- lanthanum niobate (Cmc21): r²SCAN (remark: signs depend on the cell's orientation) SHG coefficient d33 9.05 pm/V, SHG coefficient d31 5.09 pm/V, SHG coefficient d32 2.77 pm/V
- BaAu2F12 (P-4m2): r²SCAN (remark: signs depend on the cell's orientation) SHG coefficient d31 -0.67 pm/V
- ZnHfN2 (P3m1): r²SCAN (remark: signs depend on the cell's orientation) SHG coefficient d22 -10.6 pm/V, SHG coefficient d33 4.51 pm/V, SHG coefficient d31 3.94 pm/V
- TiSb(PO4)3 (R3c): r²SCAN (remark: signs depend on the cell's orientation) SHG coefficient d33 2.78 pm/V, SHG coefficient d22 -1.76 pm/V, SHG coefficient d31 -1.25 pm/V
- CaLa4Si3O13 (P63): r²SCAN (remark: signs depend on the cell's orientation) SHG coefficient d33 -0.92 pm/V, SHG coefficient d31 0.49 pm/V
- Y11Nb3O24 (P1): r²SCAN (remark: signs depend on the cell's orientation) SHG coefficient d13 0.11 pm/V, SHG coefficient d16 -0.05 pm/V, SHG coefficient d31 0.04 pm/V, SHG coefficient d14 0.00 pm/V
- In2SnSe5 (P1): r²SCAN (remark: signs depend on the cell's orientation) SHG coefficient d11 -42.6 pm/V, SHG coefficient d31 -41.6 pm/V, SHG coefficient d13 37.1 pm/V, SHG coefficient d16 32.4 pm/V, SHG coefficient d23 30.6 pm/V, SHG coefficient d22 -24.2 pm/V
- CuAlTeSe (Cc): r²SCAN (remark: signs depend on the cell's orientation) SHG coefficient d32 17.0 pm/V, SHG coefficient d31 -15.7 pm/V, SHG coefficient d13 -11.3 pm/V, SHG coefficient d12 -5.89 pm/V, SHG coefficient d11 -4.83 pm/V, SHG coefficient d33 1.83 pm/V
- CsSi(P2O7)F (P21): r²SCAN (remark: signs depend on the cell's orientation) SHG coefficient d22 0.42 pm/V, SHG coefficient d23 -0.35 pm/V, SHG coefficient d16 -0.16 pm/V, SHG coefficient d14 -0.06 pm/V
- Ba4As2O (I4mm): r²SCAN (remark: signs depend on the cell's orientation) SHG coefficient d33 31.0 pm/V, SHG coefficient d31 -18.7 pm/V
- Rb6HgSe4 (P63mc): r²SCAN (remark: signs depend on the cell's orientation) SHG coefficient d33 5.30 pm/V, SHG coefficient d31 -0.93 pm/V
- Zn3Sb4O6F6 (I-43m): r²SCAN (remark: signs depend on the cell's orientation) SHG coefficient d14 -1.25 pm/V
- Li2TaNbO6 (P4mm): r²SCAN (remark: signs depend on the cell's orientation) SHG coefficient d33 -8.24 pm/V, SHG coefficient d31 -8.02 pm/V
- BiInSe3 (Cmc21): r²SCAN (remark: signs depend on the cell's orientation) SHG coefficient d33 -33.2 pm/V, SHG coefficient d32 -17.2 pm/V, SHG coefficient d31 3.03 pm/V
- BiAlO3 (R3m): r²SCAN (remark: signs depend on the cell's orientation) SHG coefficient d31 -11.2 pm/V, SHG coefficient d22 7.32 pm/V, SHG coefficient d33 -0.41 pm/V
- Ga4B6O15 (R3): r²SCAN (remark: signs depend on the cell's orientation) SHG coefficient d33 1.20 pm/V, SHG coefficient d31 -1.07 pm/V, SHG coefficient d11 -0.36 pm/V, SHG coefficient d22 0.09 pm/V
- Mg3ZnS4 (P-43m): r²SCAN (remark: signs depend on the cell's orientation) SHG coefficient d14 2.33 pm/V
- CuBe2GaSe4 (I-42m): r²SCAN (remark: signs depend on the cell's orientation) SHG coefficient d14 7.84 pm/V
- CaScAlSiO6 (C2): r²SCAN (remark: signs depend on the cell's orientation) SHG coefficient d23 -0.43 pm/V, SHG coefficient d22 -0.23 pm/V, SHG coefficient d14 -0.16 pm/V, SHG coefficient d16 0.05 pm/V
- Ag2CdZn3Ga2S8 (P1): r²SCAN (remark: signs depend on the cell's orientation) SHG coefficient d16 -0.22 pm/V, SHG coefficient d23 0.19 pm/V, SHG coefficient d14 0.18 pm/V, SHG coefficient d33 0.01 pm/V
- Sr2MgBi2 (Cmc21): r²SCAN (remark: signs depend on the cell's orientation) SHG coefficient d33 -25.4 pm/V, SHG coefficient d32 -21.2 pm/V, SHG coefficient d31 6.87 pm/V
- Ga2TeSe2 (I41md): r²SCAN (remark: signs depend on the cell's orientation) SHG coefficient d33 15.2 pm/V, SHG coefficient d31 -3.85 pm/V
- C4H7KO6 (Cc): r²SCAN (remark: signs depend on the cell's orientation) SHG coefficient d33 0.73 pm/V, SHG coefficient d31 0.64 pm/V, SHG coefficient d11 -0.37 pm/V, SHG coefficient d12 0.17 pm/V, SHG coefficient d32 -0.16 pm/V, SHG coefficient d13 -0.13 pm/V
- BaYZn3GaO7 (P63mc): r²SCAN (remark: signs depend on the cell's orientation) SHG coefficient d33 2.06 pm/V, SHG coefficient d31 -0.54 pm/V